DFT results

## SnWO₄ [P2₁/c], p-type transport
r²SCAN + SOC results
Seebeck coefficient S at T = 600 K and doping concentration 1e+18 cm⁻³: 720 μV K⁻¹
Seebeck coefficient S at T = 600 K and doping concentration 1e+19 cm⁻³: 522 μV K⁻¹
Seebeck coefficient S at T = 600 K and doping concentration 1e+20 cm⁻³: 323 μV K⁻¹
Seebeck coefficient S at T = 600 K and doping concentration 1e+21 cm⁻³: 130 μV K⁻¹

## Cu₂HgSnTe₃S [Cm], conduction electrons
r²SCAN + SOC results
remark: The undoped crystal's own electrons and holes change the coefficient by 10 μV/K or more up to 10¹⁹ per cm³ at 300 K, up to 10¹⁹ at 600 K and up to 10²⁰ at 900 K, and the second set's often at heavier doping and lower temperature too. Those values, of which some even have their sign reversed, hang on the overlap, and on giving electrons and holes the same relaxation time. r2SCAN can close a real gap. HSE06 gives these bands a gap of 0.25 eV
Seebeck coefficient S at T = 600 K and doping concentration 1e+18 cm⁻³: -12 μV K⁻¹
Seebeck coefficient S at T = 600 K and doping concentration 1e+19 cm⁻³: -23 μV K⁻¹
Seebeck coefficient S at T = 600 K and doping concentration 1e+20 cm⁻³: -76 μV K⁻¹

## MgCN₂ [R-3m], p-type transport
HSE06 + SOC results
Seebeck coefficient S at T = 600 K and doping concentration 1e+18 cm⁻³: 731 μV K⁻¹
Seebeck coefficient S at T = 600 K and doping concentration 1e+19 cm⁻³: 533 μV K⁻¹
Seebeck coefficient S at T = 600 K and doping concentration 1e+20 cm⁻³: 336 μV K⁻¹
Seebeck coefficient S at T = 600 K and doping concentration 1e+21 cm⁻³: 155 μV K⁻¹

## Ag2Ga2Te3Se [C2], holes
r²SCAN + SOC results
remark: The undoped crystal's own electrons and holes change the coefficient by 10 μV/K or more up to 10¹⁸ per cm³ at 900 K, and the second set's often at heavier doping and lower temperature too. Those values hang on the gap, and on giving electrons and holes the same relaxation time. r2SCAN usually makes a gap too narrow. HSE06 gives these bands a gap of 1.11 eV
Seebeck coefficient S at T = 600 K and doping concentration 1e+18 cm⁻³: 529 μV K⁻¹
Seebeck coefficient S at T = 600 K and doping concentration 1e+19 cm⁻³: 339 μV K⁻¹
Seebeck coefficient S at T = 600 K and doping concentration 1e+20 cm⁻³: 181 μV K⁻¹
Seebeck coefficient S at T = 600 K and doping concentration 1e+21 cm⁻³: 72 μV K⁻¹

## Sr₃Ca₃As₄P₂ [P-62m], conduction electrons
HSE06 + SOC results
Seebeck coefficient S at T = 600 K and doping concentration 1e+18 cm⁻³: -525 μV K⁻¹
Seebeck coefficient S at T = 600 K and doping concentration 1e+19 cm⁻³: -333 μV K⁻¹
Seebeck coefficient S at T = 600 K and doping concentration 1e+20 cm⁻³: -162 μV K⁻¹
Seebeck coefficient S at T = 600 K and doping concentration 1e+21 cm⁻³: -69 μV K⁻¹

## beta-LiAl, conduction electrons
HSE06 + SOC results
Seebeck coefficient S at T = 600 K and doping concentration 1e+18 cm⁻³: -20 μV K⁻¹
Seebeck coefficient S at T = 600 K and doping concentration 1e+19 cm⁻³: -20 μV K⁻¹
Seebeck coefficient S at T = 600 K and doping concentration 1e+20 cm⁻³: -25 μV K⁻¹
Seebeck coefficient S at T = 600 K and doping concentration 1e+21 cm⁻³: -50 μV K⁻¹

## NaBeAs [P63/mmc], electrons
r²SCAN + SOC results
Seebeck coefficient S at T = 600 K and doping concentration 1e+18 cm⁻³: -701 μV K⁻¹
Seebeck coefficient S at T = 600 K and doping concentration 1e+19 cm⁻³: -503 μV K⁻¹
Seebeck coefficient S at T = 600 K and doping concentration 1e+20 cm⁻³: -308 μV K⁻¹
Seebeck coefficient S at T = 600 K and doping concentration 1e+21 cm⁻³: -136 μV K⁻¹

## ordered Cd₀.₅Zn₀.₅SnSb₂ [I-4], p-type transport
r²SCAN + SOC results
remark: The undoped crystal's own electrons and holes change the coefficient by 10 μV/K or more up to 10¹⁹ per cm³ at 300 K, up to 10¹⁹ at 600 K and up to 10²⁰ at 900 K, and the second set's often at heavier doping and lower temperature too. Those values, of which some even have their sign reversed, hang on the gap, and on giving electrons and holes the same relaxation time. r2SCAN usually makes a gap too narrow
Seebeck coefficient S at T = 600 K and doping concentration 1e+18 cm⁻³: -77 μV K⁻¹
Seebeck coefficient S at T = 600 K and doping concentration 1e+19 cm⁻³: 79 μV K⁻¹
Seebeck coefficient S at T = 600 K and doping concentration 1e+20 cm⁻³: 128 μV K⁻¹